Compound	Space group	Theory	Result
tin	R-3	PBE	unit-cell volume (hexagonal axes, 24 atoms) 771.9 Å³; volume per atom 32.16 Å³
Sn2PbCs2Te4	C2/m	PET-MAD-S 1.6 (machine-learned potential)	unit-cell volume (18 atoms) 731.2 Å³; volume per atom 40.62 Å³
LiZn3Ga	Cmcm	r2SCAN+rVV10	unit-cell volume 294.8 Å³; number of atoms in the cell 20
Ni2PdMn	C2/m	r2SCAN+rVV10	unit-cell volume (Z = 2) 98.55 Å³; volume per atom 12.32 Å³
Pb6Pt2SrBa	Amm2	PET-OMAD-S (machine-learned potential)	unit-cell volume 581.0 Å³; number of formula units Z 2
Y4In3BN8	P3m1	PET-OMAD-S (machine-learned potential)	unit-cell volume (16 atoms) 250.7 Å³
Ti3ZnN	P63/mmc	PBEsol	unit-cell volume 133.5 Å³; number of atoms in the cell 10
AlPt2La	Cmcm	PBEsol	unit-cell volume (16 atoms) 321.1 Å³; volume per atom 20.07 Å³
Al2PtCo	P4/mmm	PBE	unit-cell volume 52.91 Å³; number of formula units Z 1; volume per atom 13.23 Å³
Cs3Zr2Cl9	P63/mmc	r2SCAN+rVV10	unit-cell volume (Z = 2) 836.4 Å³
AlNaSi	P4/nmm	PBEsol	unit-cell volume 122.9 Å³; number of formula units Z 2
MgSi2O5	Cmcm	PBEsol	unit-cell volume (32 atoms) 303.6 Å³
CdHgSe2	P3221	r2SCAN+rVV10	unit-cell volume 307.0 Å³; number of formula units Z 3
chromium diarsenide	C2/m	rev-vdW-DF2	unit-cell volume 187.3 Å³; number of atoms in the cell 12; volume per atom 15.61 Å³
AlB2-type YB2	P6/mmm	HSE06	unit-cell volume (Z = 1) 36.04 Å³
IrNbSi	Pnma	PET-OMAD-S (machine-learned potential)	unit-cell volume (12 atoms) 175.6 Å³